Calculated properties

Q: What does r²SCAN give for Ce3FeInS7 (P63) (at 300 K)?
A: The cutoff frequency for 50% of the phonon heat transport in 100 nm grains is 35 cm^-1 and the cutoff frequency for 90% of the phonon heat transport in 100 nm grains is 106 cm^-1.

Task: estimate the r²SCAN result for the U4Al7Si5(001) surface (I4/mmm) (Si termination above 3 Al).
Answer: work function 3.46 eV

Q: What does HSE06 give for MgFe2PdO6 (R3)?
A: The computed bandgap is 2.73 eV.

Task: estimate the r²SCAN result for Cs4Rb3NaF8 (R-3m).
Answer: hole effective mass mh* in the (001) plane 4.1 mₑ and hole effective mass along the c axis 4.1 mₑ

Task: estimate the r²SCAN result for Ti4Mo3Pt (Pmmm).
Answer: ρ_calc 8.985 g/cm^3, average distance from each atom to its closest neighbor 2.694 Å, unit cell dimension a 3.167 Å, b lattice parameter 4.494 Å, length of lattice vector c 8.756 Å and mean distance d_avg of the 8 nearest atoms from the Pt site 2.735 Å

Task: estimate the r2SCAN with HSE06 band edges result for Zr vacancy in ZrSiO4 (I41/amd) (in the growth that favours it most).
Answer: ΔHf (EF = E_VBM + Eg/2) 4.78 eV

Q: What does r2SCAN+U give for Ba3Fe2HfO9 (P-3m1)?
A: The worst-axis resistivity scaling figure of merit ρ0 × λ is 109 ×10⁻¹⁶ Ω m² and the current spin polarisation P is 100 %.

Q: What does r²SCAN give for a neutral Pd monovacancy (VPd) in LaPdSn (P6_3/mmc)?
A: The net magnetic moment of the vacancy supercell relative to the pristine supercell is -2.26 μB.

Q: What does r2SCAN+U+rVV10 give for InSnVF6 (P1)?
A: The site-projected magnetic moment of V is 1.50 μB.

Task: estimate the r2SCAN+rVV10 result for P-3m1 Sc2C(0001) on R3m Ga3PO7(11-20), fit 2.
Answer: shortest interfacial contact distance 2.08 Å

Q: What does r2SCAN+rVV10 give for C5H4BrClCuN (P2_1/c)?
A: The zz component of the Cl electric-field-gradient tensor in its principal axis system is 35.6 ×10²¹ V/m², the η of the EFG at Cl is 0.09, the modulus of the chlorine nuclear quadrupole coupling e²Qq/h is 70.3 MHz and the position of the highest-frequency peak in the chlorine NQR spectrum is 35.2 MHz.

Task: estimate the r²SCAN result for Sc2TiInC (P4/mmm).
Answer: volume-normalized absorption cross section of a small nanosphere in water (400–700 nm) 12 μm²/μm³ and volume-normalized absorption cross section of a small nanosphere in water (700–1350 nm) 3.1 μm²/μm³

Q: What does r2SCAN+rVV10 give for CsRbP3 (Fmmm)?
A: The me* is 0.68 mₑ.

Task: estimate the r2SCAN+U result for LiVPO4 (Cmcm).
Answer: lithium phonon band centre 379 cm^-1, vanadium phonon band centre 253 cm^-1, phosphorus phonon band centre 647 cm^-1 and oxygen phonon band centre 521 cm^-1

Task: estimate the r²SCAN result for MnRh2Pt8 (C2/m).
Answer: cell volume per atom 14.9 Å³/atom

Q: What does r2SCAN+rVV10 give for C16H20Co3N14O12 (P-1)?
A: The closest O–H contact distance is 0.97 Å, the closest C–H contact distance is 1.08 Å, the N–N nearest-neighbor distance is 1.15 Å, the closest C–O contact distance is 1.25 Å, the closest C–N contact distance is 1.34 Å and the C–C nearest-neighbor distance is 1.38 Å.

Task: estimate the r2SCAN+rVV10 result for Fm-3m Pt(111) on I4/mmm Sr4P2O(001), fit 2 (remark: this method failed a lab check: work of separation).
Answer: interface separation energy 1.97 J m-2

Task: estimate the HSE06 result for KNa2VO4 (I-42m).
Answer: E_form -2.26 eV/atom

Q: What does HSE06 give for CuScF5 (C2/c)?
A: The maximum magnitude of the atomic-sphere moment μ(Cu) is 0.83 μB.

Q: What does r²SCAN give for Zr3Pd4 (R-3)?
A: The relative change in cell parameter a (%) for a relative volume change of 1% is 0.36 and the per cent change in c-axis length for a unit-cell volume change of 1 per cent is 0.28.

Task: estimate the r²SCAN result for Sr3Ag2In4 (C2/m).
Answer: temperature coefficient of resistance (TCR) at 300 K 0.34 % per K, specific electrical resistance at 77 K 8.0 μΩ-cm, ρ_wire (8 nm, 300 K, best of three axes) 44 μΩ-cm, current-weighted electron mean free path at 300 K 7.8 nm, Drude scattering time τ at 300 K 12 fs and Wiedemann–Franz estimate of κe at T = 300 K 19 W m⁻¹ K⁻¹

Q: What does r²SCAN give for BaAg2HfSe4 (I222) (remark: without LO-TO splitting)?
A: The highest-frequency Γ mode without LO–TO splitting is 233 cm^-1.

Task: estimate the r²SCAN result for Ba31O30(OH)Br (C2).
Answer: ρ_calc 5.84 g/cm^3, signed distance to the hull of all other phases (positive above) 26 meV per atom and cohesive energy per atom 5.12 eV/atom

Task: estimate the r²SCAN result for BiHfSbO6 (P-31c).
Answer: averaged LO-phonon energy ELO 57 meV